## rhombohedral Mg₈Sc₁₅AlO₃₂ (No. 166)
r²SCAN0 results
unit cell volume (hexagonal axes, 168 atoms): 1954 Å³

## rhombohedral CaInSCl (No. 160)
rVV10 results
unit cell volume (hexagonal axes, 12 atoms): 335.3 Å³
volume per atom: 27.94 Å³

## cubic LiNi₁₂In₂₈ (No. 221)
r²SCAN results
unit cell volume: 781.9 Å³
number of atoms in the cell: 41
volume per atom: 19.07 Å³

## tetragonal Ta₂Cr (No. 139)
MACE-MPA-0 (machine-learned potential) results
unit cell volume: 96.12 Å³
number of formula units Z: 2

## monoclinic UPb₂TeO₈ (No. 14)
LDA+U results
unit cell volume (Z = 2): 344.1 Å³
volume per atom: 14.34 Å³

## tetragonal LaPdSi (No. 109)
MACE-MPA-0 (machine-learned potential) results
unit cell volume: 272.0 Å³
number of formula units Z: 4

## hexagonal Sr₃CoC₃P₃ (No. 176)
r²SCAN results
unit cell volume: 457.0 Å³
number of formula units Z: 2
volume per atom: 22.85 Å³

## orthorhombic Rb₂K₂P₃ (No. 63)
r²SCAN+rVV10 results
unit cell volume (28 atoms): 881.2 Å³